Simulation summary

1. Ti3AuAl2 in P4/mmm: DFT (r2SCAN) average Bader charge of Ti 0.95 e, average Bader charge of Au -1.26 e, average Bader charge of Al -0.80 e
2. RbLaPuCl6 in P-31c: r²SCAN+U average Bader charge of Rb 0.89 e, average Bader charge of La 2.09 e, average Bader charge of Pu 1.64 e, average Bader charge of Cl -0.77 e
3. YTaIr2Al in I-4m2: DFT (r2SCAN) average Bader charge of Y 1.82 e, average Bader charge of Ta 1.27 e, average Bader charge of Ir -2.51 e, average Bader charge of Al 1.93 e
4. Ra2CeRuO6 in Fm-3m: DFT (r2SCAN) average Bader charge of Ra 1.62 e, average Bader charge of Ce 2.24 e, average Bader charge of Ru 1.88 e, average Bader charge of O -1.23 e
5. Sc4SnS2 in Cmcm: DFT (r2SCAN) average Bader charge of Sc 1.36 e, average Bader charge of Sn -1.95 e, average Bader charge of S -1.74 e
6. CsCuNpS3 in Cmcm: r²SCAN+rVV10 average Bader charge of Cs 0.82 e, average Bader charge of Cu 0.46 e, average Bader charge of Np 1.99 e, average Bader charge of S -1.09 e
7. ordered Mg0.25Cd0.75O in Cmmm: DFT (r2SCAN) average Bader charge of Mg 1.76 e, average Bader charge of Cd 1.24 e, average Bader charge of O -1.37 e
8. Ba3SnS5 in I4/mcm: r²SCAN+rVV10 average Bader charge of Ba 1.50 e, average Bader charge of Sn 1.60 e, average Bader charge of S -1.22 e
9. RhPd12Cu3 in P4/mmm: DFT (r2SCAN) average Bader charge of Rh 0.14 e, average Bader charge of Pd -0.09 e, average Bader charge of Cu 0.30 e
10. KPt(PO4)2 in P-3: DFT (r2SCAN) average Bader charge of K 0.91 e, average Bader charge of Pt 1.98 e, average Bader charge of P 3.86 e, average Bader charge of O -1.32 e
11. Sr3Mg4 in I4/mmm: DFT (r2SCAN) average Bader charge of Sr 0.99 e, average Bader charge of Mg -0.74 e
12. La2VN2 in C2/m: DFT (r2SCAN) average Bader charge of La 1.35 e, average Bader charge of V 0.76 e, average Bader charge of N -1.73 e
13. AgPSe3 in P21/c: r²SCAN+rVV10 average Bader charge of Ag 0.44 e, average Bader charge of P 0.39 e, average Bader charge of Se -0.28 e
14. K6MgO4 in P63mc: DFT (r2SCAN) average Bader charge of K 0.77 e, average Bader charge of Mg 1.70 e, average Bader charge of O -1.58 e
15. AuInGa2 in R3m: DFT (r2SCAN) average Bader charge of Au -0.94 e, average Bader charge of In 0.38 e, average Bader charge of Ga 0.28 e
16. RuIr5 in Cmmm: DFT (r2SCAN) average Bader charge of Ru 0.38 e, average Bader charge of Ir -0.08 e
17. Sr3In8Ga3 in Immm: DFT (r2SCAN) average Bader charge of Sr 1.35 e, average Bader charge of In -0.37 e, average Bader charge of Ga -0.36 e
18. PdAg2Bi in F-43m: DFT (r2SCAN) average Bader charge of Pd -0.36 e, average Bader charge of Ag 0.01 e, average Bader charge of Bi 0.33 e
19. Au3P11 in Cm: DFT (r2SCAN) average Bader charge of Au -0.11 e, average Bader charge of P 0.03 e
20. YCo2Al8 in Pbam: DFT (r2SCAN) average Bader charge of Y 1.51 e, average Bader charge of Co -4.56 e, average Bader charge of Al 0.95 e
21. MgSbF5 in P21/c: DFT (r2SCAN) average Bader charge of Mg 1.80 e, average Bader charge of Sb 2.28 e, average Bader charge of F -0.82 e
22. Na4Y3InO8 in R-3m: DFT (r2SCAN) average Bader charge of Na 0.86 e, average Bader charge of Y 2.16 e, average Bader charge of In 1.85 e, average Bader charge of O -1.47 e
23. Pb2SnCl8 in C2/m: r²SCAN+rVV10 average Bader charge of Pb 1.39 e, average Bader charge of Sn 2.15 e, average Bader charge of Cl -0.61 e
24. SiO2 in Imma: DFT (r2SCAN) average Bader charge of Si 3.38 e, average Bader charge of O -1.69 e
25. C7H11N3O2S in P-1: r²SCAN+rVV10 average Bader charge of C 0.38 e, average Bader charge of H 0.06 e, average Bader charge of O -0.52 e, average Bader charge of N -0.76 e, average Bader charge of S -0.02 e
26. SrNiAuGa2 in P4/nmm: DFT (r2SCAN) average Bader charge of Sr 1.42 e, average Bader charge of Ni -0.49 e, average Bader charge of Au -1.23 e, average Bader charge of Ga 0.15 e
27. Na5U2Cl12 in P-1: r²SCAN+U average Bader charge of Na 0.89 e, average Bader charge of U 2.33 e, average Bader charge of Cl -0.76 e
28. BaAu2Al4 in Pnma: DFT (r2SCAN) average Bader charge of Ba 1.22 e, average Bader charge of Au -3.06 e, average Bader charge of Al 1.23 e
29. KTl2AuO2 in Pnnm: r²SCAN+rVV10 average Bader charge of K 0.82 e, average Bader charge of Tl 0.57 e, average Bader charge of Au 0.25 e, average Bader charge of O -1.11 e
30. Na2PdH2 in I4/mmm: DFT (r2SCAN) average Bader charge of Na 0.82 e, average Bader charge of Pd -0.57 e, average Bader charge of H -0.53 e
31. CaCr2S4 in Imma: DFT (r2SCAN) average Bader charge of Ca 1.49 e, average Bader charge of Cr 1.41 e, average Bader charge of S -1.08 e
32. Cs3Mg2PaS6 in C2/m: r²SCAN+rVV10 average Bader charge of Cs 0.78 e, average Bader charge of Mg 1.71 e, average Bader charge of Pa 2.38 e, average Bader charge of S -1.36 e